Calculated properties

SbSe2 (space group Cmc21)
functional: r2SCAN+rVV10
unit cell volume: 1281 Å³
number of atoms in the cell: 48
volume per atom: 26.68 Å³

Al2Hf2Zn (space group C2/m)
functional: r2SCAN meta-GGA
unit cell volume: 357.6 Å³
number of formula units Z: 4
volume per atom: 17.88 Å³

HgTe4Zn3 (space group Amm2)
functional: LDA+SOC
unit cell volume: 454.5 Å³
number of formula units Z: 2
volume per atom: 28.41 Å³

TbOs2Si2 (space group I4/mmm)
functional: DFT (PBEsol)
unit cell volume: 163.1 Å³
number of formula units Z: 2

Ba2Au5Sb3 (space group Ibam)
functional: r2SCAN+rVV10
unit cell volume (40 atoms): 1022 Å³
volume per atom: 25.56 Å³

Cu4RbS3 (space group P4/mmm)
functional: r2SCAN meta-GGA
unit cell volume (8 atoms): 143.6 Å³

ordered Cd0.8Hg0.2S0.2Se0.8 (space group R3m)
functional: DFT (PBEsol)
unit cell volume (hexagonal axes): 826.6 Å³
number of atoms in the cell: 30

BPd (space group Cmcm)
functional: r2SCAN+rVV10+SOC
unit cell volume: 82.43 Å³
number of formula units Z: 4
volume per atom: 10.30 Å³

Ag3VO4 (space group P213)
functional: r2SCAN meta-GGA
unit cell volume (32 atoms): 449.9 Å³

TaMnRuSn (space group F-43m)
functional: r2SCAN meta-GGA
unit cell volume: 242.6 Å³
number of formula units Z: 4

AlRu (space group P4/mmm)
functional: PET-OMAD-S (machine-learned potential)
unit cell volume (2 atoms): 26.31 Å³
volume per atom: 13.15 Å³

C5Hf4MoNNb (space group P1)
functional: PET-MAD-S 1.6 (machine-learned potential)
unit cell volume: 140.5 Å³
number of atoms in the cell: 12
volume per atom: 11.71 Å³

AsCoTa (space group Pnma)
functional: r2SCAN meta-GGA
unit cell volume (12 atoms): 165.1 Å³

SnZrO3 (space group Pm-3m)
functional: DFT (PBEsol)
unit cell volume (Z = 1): 70.33 Å³

NiPtSi2 (space group Pmn21)
functional: DFT (PBEsol)
unit cell volume: 107.6 Å³
number of atoms in the cell: 8

magnesium difluoride (MgF2) (space group Fd-3m)
functional: DFT (PBE)
unit cell volume (Z = 8): 656.4 Å³

BiHf (space group P4/nmm)
functional: r2SCAN+D4
unit cell volume: 107.0 Å³
number of formula units Z: 2
volume per atom: 26.75 Å³

Nb3O8Ti (space group C2/m)
functional: DFT (PBE)
unit cell volume: 280.7 Å³
number of formula units Z: 2

RuSTe (space group Cm)
functional: DFT (PBEsol)
unit cell volume (Z = 6): 354.7 Å³

GeLa6Sb2 (space group Amm2)
functional: DFT (PBEsol)
unit cell volume (18 atoms): 545.2 Å³

cesium hexafluoroaurate(V) (CsAuF6) (space group F-43m)
functional: r2SCAN meta-GGA
unit cell volume: 755.5 Å³
number of atoms in the cell: 32
volume per atom: 23.61 Å³

AgMg2S4Sc (space group Cmmm)
functional: r2SCAN+rVV10
unit cell volume (Z = 2): 294.4 Å³

Ca3OSi (space group Pnma)
functional: r2SCAN meta-GGA
unit cell volume (Z = 4): 415.2 Å³

B1 caesium iodide
functional: PBE+D3(BJ)
unit cell volume (Z = 4): 458.0 Å³

NbTiO4 (space group Cmmm)
functional: DFT (PBE)
unit cell volume: 136.2 Å³
number of atoms in the cell: 12

AsPd5Zr (space group P4/mmm)
functional: PET-OMat-S (machine-learned potential)
unit cell volume: 116.9 Å³
number of atoms in the cell: 7

Pb2ZrTiO6 (space group Amm2)
functional: DFT (PBEsol)
unit cell volume: 271.8 Å³
number of atoms in the cell: 20
volume per atom: 13.59 Å³

UAu2Si2 (space group P4/nmm)
functional: BEEF-vdW
remark: not the ground state
unit cell volume: 193.2 Å³
number of atoms in the cell: 10
volume per atom: 19.32 Å³

germanium(II) telluride (GeTe) (space group F-43m)
functional: PET-OMAD-S (machine-learned potential)
unit cell volume: 288.8 Å³
number of atoms in the cell: 8

CuK2O12Pu3 (space group P-1)
functional: r2SCAN+U
unit cell volume: 273.2 Å³
number of formula units Z: 1

ordered SnS0.25Se0.25Te0.5 (space group Pm)
functional: PET-OMAD-S (machine-learned potential)
unit cell volume: 223.4 Å³
number of atoms in the cell: 8

bromine(III) fluoride (BrF3) (space group P212121)
functional: r2SCAN+D4
unit cell volume (Z = 4): 252.8 Å³